tetragonal LaRhGa₄Ge₂ in P4/mmm; r²SCAN; rigidity modulus 30.7 GPa; Young's modulus 83.1 GPa; Poisson's ratio σ 0.35; volumetric mass density 7.28 g/cm³; bulk modulus B 93.9 GPa; universal anisotropy 0.39
orthorhombic TlGa₂N₃ in Cmc2₁; r²SCAN; rigidity modulus 83 GPa; Young's modulus 214 GPa
hexagonal LaRh₆Sn₄ in P6̄m2; r²SCAN; rigidity modulus 53.0 GPa; Young's modulus 143 GPa; Poisson's ratio σ 0.35; volumetric mass density 10.1 g/cm³; bulk modulus B 157 GPa; universal anisotropy 0.19
monoclinic Ba₃Hf₂MoO₉ in C2/m; r2SCAN+U; rigidity modulus 100 GPa; Young's modulus 251 GPa; Poisson's ratio σ 0.26; volumetric mass density 7.82 g/cm³; bulk modulus B 171 GPa; universal anisotropy 0.21
triclinic SrUO₂(SeO₃)₂ in P1̄; r²SCAN; rigidity modulus 18.9 GPa; Young's modulus 47.5 GPa; Poisson's ratio σ 0.26; volumetric mass density 5.13 g/cm³; bulk modulus B 27.6 GPa; universal anisotropy 3.4
tetragonal ZnBe₄Te₅ in I4̄; r2SCAN+rVV10; rigidity modulus 38 GPa; Young's modulus 95 GPa
Hf6Rh7Ga16 in Fm-3m; r²SCAN; rigidity modulus 55 GPa
tetragonal CuAu₆In in P4/mmm; r²SCAN; rigidity modulus 14.5 GPa; Young's modulus 42.0 GPa; Poisson's ratio σ 0.45; volumetric mass density 16.3 g/cm³; bulk modulus B 139 GPa; universal anisotropy 0.71
monoclinic Sr₂AgFe₂N₃ in C2/c; r²SCAN; rigidity modulus 44.0 GPa; Young's modulus 112 GPa; Poisson's ratio σ 0.27; volumetric mass density 5.64 g/cm³; bulk modulus B 81.4 GPa; universal anisotropy 0.49
hexagonal LaPt₃Cu₂ in P6/mmm; r²SCAN; rigidity modulus 71.0 GPa; Young's modulus 186 GPa; Poisson's ratio σ 0.31; volumetric mass density 13.6 g/cm³; bulk modulus B 167 GPa; universal anisotropy 0.11
cubic Rh₄BiSb₁₂ in Im3̄; r²SCAN; rigidity modulus 51.0 GPa; Young's modulus 130 GPa; Poisson's ratio σ 0.27; volumetric mass density 8.38 g/cm³; bulk modulus B 96.1 GPa; universal anisotropy 0.29
ReO3-type FeF₃ in Pm3̄m; r2SCAN+U; rigidity modulus 52 GPa; Young's modulus 136 GPa
tetragonal CaSnSe₂ in P4/mmm; r2SCAN+rVV10; rigidity modulus 31.1 GPa; Young's modulus 78.5 GPa; Poisson's ratio σ 0.26; volumetric mass density 4.98 g/cm³; bulk modulus B 55.1 GPa; universal anisotropy 1.6
PaNS in P4/nmm; r²SCAN; rigidity modulus 79.2 GPa; Young's modulus 203 GPa; Poisson's ratio σ 0.28; volumetric mass density 9.36 g/cm³; bulk modulus B 154 GPa; universal anisotropy 0.44
AgAlSnSe4 in I-4; r2SCAN+rVV10; rigidity modulus 15.7 GPa; Young's modulus 40.8 GPa; Poisson's ratio σ 0.30; volumetric mass density 5.06 g/cm³; bulk modulus B 34.5 GPa; universal anisotropy 1.3
cubic KZn₁₃ in Fm3̄c; r²SCAN; rigidity modulus 61.7 GPa; Young's modulus 146 GPa; Poisson's ratio σ 0.18; volumetric mass density 6.59 g/cm³; bulk modulus B 77.1 GPa; universal anisotropy 0.09
monoclinic Sc₆SiAs₂Se₃ in C2/m; r²SCAN; rigidity modulus 58.1 GPa; Young's modulus 142 GPa; Poisson's ratio σ 0.22; volumetric mass density 4.61 g/cm³; bulk modulus B 86.2 GPa; universal anisotropy 0.37
monoclinic CoCrSe₄ in P2/m; r2SCAN+rVV10; rigidity modulus 21.2 GPa; Young's modulus 56.3 GPa; Poisson's ratio σ 0.33; volumetric mass density 6.20 g/cm³; bulk modulus B 50.4 GPa; universal anisotropy 1.7
hexagonal Sr₂PdCuP₂ in P6̄m2; r²SCAN; rigidity modulus 43.8 GPa; Young's modulus 110 GPa; Poisson's ratio σ 0.26; volumetric mass density 5.26 g/cm³; bulk modulus B 74.3 GPa; universal anisotropy 0.18
tetragonal ZrTi₂Pt₉ in P4/mmm; r²SCAN; rigidity modulus 117 GPa; Young's modulus 303 GPa; Poisson's ratio σ 0.30; volumetric mass density 17.4 g/cm³; bulk modulus B 253 GPa; universal anisotropy 0.25
Si8BC8P in P3m1; r2SCAN+rVV10; rigidity modulus 199 GPa; Young's modulus 459 GPa
tetragonal TiNiAl₂ in P4/mmm; r²SCAN; rigidity modulus 85.0 GPa; Young's modulus 213 GPa; Poisson's ratio σ 0.25; volumetric mass density 4.82 g/cm³; bulk modulus B 144 GPa; universal anisotropy 1.0
AgNiSe2 in R-3m; r²SCAN; rigidity modulus 26.5 GPa; Young's modulus 71.6 GPa; Poisson's ratio σ 0.35; volumetric mass density 7.37 g/cm³; bulk modulus B 81.6 GPa; universal anisotropy 0.84
HfGa7 in Fm-3m; r²SCAN; rigidity modulus 14.7 GPa; Young's modulus 41.5 GPa; Poisson's ratio σ 0.42; volumetric mass density 7.96 g/cm³; bulk modulus B 81.9 GPa; universal anisotropy 0.93